Calculated properties

Calculations on Ti2WMoC3 (Cm) with r²SCAN yield an elastic shear modulus of 161 GPa, a Young's modulus E of 398 GPa, a Poisson's coefficient ν of 0.23, a ρ of 8.65 g cm⁻³, a bulk modulus (K) of 243 GPa and a universal anisotropy index A^U of 0.25. With r2SCAN+rVV10, we obtain for CdSnSbP (Cc) an elastic shear modulus of 24.9 GPa, a Young's modulus E of 64.8 GPa, a Poisson's coefficient ν of 0.30, a ρ of 5.42 g cm⁻³, a bulk modulus (K) of 54.6 GPa and a universal anisotropy index A^U of 0.71. With r2SCAN+U, we obtain for CsMnCrF6 (Imma) an elastic shear modulus of 26 GPa and a Young's modulus E of 67 GPa. With r²SCAN, we obtain for suolunite (Ca2Si2O5(OH)2·H2O) an elastic shear modulus of 44.0 GPa, a Young's modulus E of 108 GPa, a Poisson's coefficient ν of 0.22, a ρ of 2.72 g cm⁻³, a bulk modulus (K) of 63.8 GPa and a universal anisotropy index A^U of 0.18. In experiments on Ca2Si2O5(OH)2·H2O (Fdd2), the density is 2.683 g/cm³ (suolunite). Calculations on NaPrTe2 (Fd-3m) with r2SCAN+rVV10 yield an elastic shear modulus of 20 GPa and a Young's modulus E of 50 GPa. With r²SCAN, we obtain for YIr6Ge4 (P-6m2) an elastic shear modulus of 93.6 GPa, a Young's modulus E of 248 GPa, a Poisson's coefficient ν of 0.32, a ρ of 14.8 g cm⁻³, a bulk modulus (K) of 234 GPa and a universal anisotropy index A^U of 0.00. Calculations on MnCoZn2 (I4/mmm) with r²SCAN yield an elastic shear modulus of 64.3 GPa, a Young's modulus E of 163 GPa, a Poisson's coefficient ν of 0.27, a ρ of 7.92 g cm⁻³, a bulk modulus (K) of 119 GPa and a universal anisotropy index A^U of 2.8. With r²SCAN, we obtain for K3PO3S (R3c) an elastic shear modulus of 15.4 GPa, a Young's modulus E of 39.6 GPa, a Poisson's coefficient ν of 0.29, a ρ of 2.33 g cm⁻³, a bulk modulus (K) of 30.6 GPa and a universal anisotropy index A^U of 0.16. Calculations on SrAg3In9 (C2/m) with r²SCAN yield an elastic shear modulus of 7.3 GPa, a Young's modulus E of 20.9 GPa, a Poisson's coefficient ν of 0.43, a ρ of 7.60 g cm⁻³, a bulk modulus (K) of 49.9 GPa and a universal anisotropy index A^U of 3.2. With r2SCAN+rVV10, we obtain for Cs3LaY2S6 (C2/m) an elastic shear modulus of 26.2 GPa, a Young's modulus E of 65.8 GPa, a Poisson's coefficient ν of 0.26, a ρ of 4.21 g cm⁻³, a bulk modulus (K) of 45.3 GPa and a universal anisotropy index A^U of 0.63. With r²SCAN, we obtain for Bi(SO4)F (C2/m) an elastic shear modulus of 16.8 GPa, a Young's modulus E of 46.5 GPa, a Poisson's coefficient ν of 0.39, a ρ of 5.24 g cm⁻³, a bulk modulus (K) of 66.1 GPa and a universal anisotropy index A^U of 22. With r²SCAN, we obtain for EuZn (Pm-3m) an elastic shear modulus of 26.6 GPa, a Young's modulus E of 64.5 GPa, a Poisson's coefficient ν of 0.21, a ρ of 7.02 g cm⁻³, a bulk modulus (K) of 37.2 GPa and a universal anisotropy index A^U of 0.49. Calculations on Mn3Co4Al (Im-3m) with r²SCAN yield an elastic shear modulus of 124 GPa and a Young's modulus E of 309 GPa.